Simulation summary

Al1 Ge1 Ni2 Si2 in P21, no. 4 / HSE / volume of the conventional unit cell (Z = 2): 159.3 Å³ / volume per atom: 13.28 Å³
ordered ZnSe0.25Te0.5S0.25 in Cm, no. 8 / DFT-LDA / unit cell volume (16 atoms): 373.8 Å³ / volume per atom: 23.36 Å³
Au2AgSn in P-6m2 / GGA-PBE / unit cell volume: 80.26 Å³ / number of formula units Z: 1
Nb1 O4 V1 in C2/c, no. 15 / GGA-PBEsol / volume of the conventional unit cell (24 atoms): 234.4 Å³
2H-ScCuO2 in P63/mmc / GGA-PBEsol / cell volume V (8 atoms): 100.9 Å³
Al1 Cs1 F4 in I41/a, no. 88 / r2SCAN+rVV10 / cell volume V (Z = 4): 457.9 Å³
Cu2 S3 Sn1 in Cc, no. 9 / r²SCAN / unit cell volume (24 atoms): 480.0 Å³
Ga16 Pd7 Zr6 in Fm-3m, no. 225 / r²SCAN / unit-cell volume (116 atoms): 1911 Å³ / volume per atom: 16.47 Å³
Hf2 La1 Nb1 O8 in I-4, no. 82 / r²SCAN / volume of the unit cell (Z = 2): 297.2 Å³ / volume per atom: 12.38 Å³
Ge1 Si7 in P-4m2, no. 115 / GFN1-xTB (tight binding) / unit-cell volume: 177.9 Å³ / number of formula units Z: 1
Cu1 In1 in P63/mmc, no. 194 / GGA-PBEsol / unit-cell volume: 73.06 Å³ / number of atoms in the cell: 4 / volume per atom: 18.26 Å³
As1 Cr1 O4 in Cmcm, no. 63 / r²SCAN / volume of the conventional unit cell: 265.9 Å³ / number of formula units Z: 4
Co1 F3 in Pm-3m, no. 221 / MACE-MPA-0 (machine-learned potential) / unit cell volume (4 atoms): 57.89 Å³ / volume per atom: 14.47 Å³
S3 Se1 W2 in Pm, no. 6 / r2SCAN+D3(BJ) / unit cell volume: 111.9 Å³ / number of formula units Z: 1
Br1 Eu1 P1 Zn1 in R-3m, no. 166 / r2SCAN+rVV10 / unit cell volume (hexagonal axes, Z = 6): 591.8 Å³
Ga1 Li1 O4 Zn2 in I-42m, no. 121 / HSE / cell volume: 183.0 Å³ / number of formula units Z: 2
Br6 Cd1 Ce1 in C2/m, no. 12 / r2SCAN+rVV10 / conventional cell volume: 516.8 Å³ / number of formula units Z: 2
Ag1 K1 Rb1 Sb1 in P-6m2, no. 187 / SevenNet-l3i5 (machine-learned potential) / unit-cell volume (8 atoms): 280.4 Å³
Cr1 N6 Re1 Th2 in Fm-3m, no. 225 / r²SCAN / volume of the conventional unit cell (Z = 4): 467.6 Å³
Au1 Np1 Rb1 S3 in Cmcm, no. 63 / r2SCAN+rVV10 / unit cell volume (24 atoms): 607.9 Å³
RuBeSi in Fdd2 / GGA-PBE / volume of the unit cell (24 atoms): 271.9 Å³
Al2 S2 Se3 in Cm, no. 8 / r²SCAN / cell volume: 333.2 Å³ / number of formula units Z: 2
Ag2Sn5Te7 in P-1 / r²SCAN / conventional cell volume (14 atoms): 414.1 Å³ / volume per atom: 29.58 Å³
H1 In1 O5 S1 in C2/c, no. 15 / r²SCAN / unit-cell volume (Z = 4): 382.1 Å³
Hg1 Pt4 S5 in P2/c, no. 13 / r2SCAN+rVV10 / cell volume V: 764.8 Å³ / number of formula units Z: 4
Al2 Sn2 Sr3 in Immm, no. 71 / GGA-PBE / volume of the unit cell: 450.1 Å³ / number of atoms in the cell: 14
Au2 Cu1 In1 in Fm-3m, no. 225 / r²SCAN / unit cell volume (16 atoms): 272.5 Å³
ordered Ta0.25Nb0.75N in C2/m, no. 12 / r²SCAN / cell volume (16 atoms): 172.7 Å³
F1 Ga1 Pt2 Se5 in P-1, no. 2 / r2SCAN+rVV10 / unit-cell volume (36 atoms): 735.1 Å³ / volume per atom: 20.42 Å³
Cu1 Ge1 Ni1 Si1 Sr2 in Pmm2, no. 25 / r²SCAN / unit cell volume (Z = 1): 144.7 Å³
rock-salt PbTe in Fm-3m / DFT-LDA / unit cell volume: 256.5 Å³ / number of atoms in the cell: 8 / volume per atom: 32.06 Å³
HgIBr in P21 / r2SCAN+D4 / conventional cell volume: 222.1 Å³ / number of atoms in the cell: 6 / volume per atom: 37.02 Å³